When rhombohedral In4AlPSb4 in R3m, rhombohedral is calculated with DFT-r2SCAN, the unit cell volume (hexagonal axes, 30 atoms) is 961.7 Å³.
When tetragonal TaBi in I41md, tetragonal is calculated with DFT-PBE, the unit cell volume is 185.5 Å³, the number of formula units Z is 4 and the volume per atom is 23.19 Å³.
We ran DFT-r2SCAN on rhombohedral HfTiNi3W in R3m, rhombohedral and found that its unit cell volume (hexagonal axes) is 254.1 Å³ and its number of atoms in the cell is 18.
When monoclinic CoTa2S6 in C2/m, monoclinic is calculated with r2SCAN+rVV10, the unit cell volume is 343.6 Å³ and the number of formula units Z is 2.
When NiAuIn4 in P4/mmm is calculated with PET-OMat-S (machine-learned potential), the unit cell volume (Z = 1) is 134.1 Å³.
When rhombohedral SbTe3 in R-3m, rhombohedral is calculated with optB86b-vdW, the unit cell volume (hexagonal axes, 24 atoms) is 779.8 Å³.
We ran r2SCAN+D3(BJ) on cubic Ti3InO in Pm-3m, cubic and found that its unit cell volume is 72.86 Å³ and its number of atoms in the cell is 5.
We ran r2SCAN+rVV10 on trigonal Li2Mg4Hf9N14 in P-3m1, trigonal and found that its unit cell volume is 319.0 Å³ and its number of atoms in the cell is 29.
When trigonal Sb5Te4 in P-3m1, trigonal is calculated with DFT-r2SCAN, the unit cell volume (Z = 1) is 290.5 Å³.
When cubic NaYOsH6 in F-43m, cubic is calculated with r2SCAN+rVV10, the unit cell volume is 343.1 Å³, the number of atoms in the cell is 36 and the volume per atom is 9.530 Å³.
We ran DFT-r2SCAN on SiP in I4mm and found that its unit cell volume (Z = 2) is 64.04 Å³.
We ran DFT-r2SCAN on Li2CaZn in Fm-3m and found that its unit cell volume is 336.2 Å³ and its number of atoms in the cell is 16.